When BiSnIn<sub>2</sub>Ag in P3m1, trigonal is calculated with OFR2, the unit cell volume is 134.0 Å³ and the number of formula units Z is 1. When CdCo2O3 in P3m1 is calculated with HSE06 hybrid DFT (remark: not the ground state), the volume of the conventional unit cell is 80.04 Å³ and the number of atoms in the cell is 6. We ran PET-MAD-S 1.6+D3(BJ) (machine-learned potential) on Zn<sub>3</sub>CaSe<sub>4</sub> in R3m, rhombohedral and found that its unit cell volume (hexagonal axes) is 599.2 Å³, its number of formula units Z is 3 and its volume per atom is 24.97 Å³. We ran PET-OMat-S (machine-learned potential) on Sn2Ge3Se2Te3 in R3m and found that its volume of the conventional unit cell (hexagonal axes) is 851.8 Å³ and its number of atoms in the cell is 30. We ran r²SCAN+rVV10 on RbTe<sub>6</sub> in C2/c, monoclinic and found that its cell volume V is 1002 Å³ and its number of formula units Z is 4. We ran r2SCAN meta-GGA on Cd<sub>6</sub>Pb<sub>2</sub>Se<sub>4</sub>TeS<sub>3</sub> in Fmm2, orthorhombic and found that its unit cell volume (64 atoms) is 1968 Å³. When half-Heusler RuZrTe is calculated with N12, the unit cell volume (12 atoms) is 240.5 Å³. When NbSi2C2Sn in P3m1 is calculated with PET-OMAD-S (machine-learned potential), the unit-cell volume (Z = 1) is 87.98 Å³. We ran PET-OMAD-S+D3(BJ) (machine-learned potential) on cubic perovskite barium metatitanate and found that its unit cell volume is 61.48 Å³ and its number of atoms in the cell is 5. We ran r2SCAN meta-GGA on HfSi<sub>2</sub>C<sub>3</sub> in Imm2, orthorhombic and found that its conventional cell volume is 144.2 Å³, its number of atoms in the cell is 12 and its volume per atom is 12.01 Å³. We ran r²SCANh on 1:2 ordered perovskite barium magnesium niobium oxide and found that its unit-cell volume is 204.5 Å³ and its number of atoms in the cell is 15. We ran MACE-MPA-0 (machine-learned potential) on AuCdSn8 in C222 and found that its cell volume is 542.9 Å³, its number of atoms in the cell is 20 and its volume per atom is 27.15 Å³.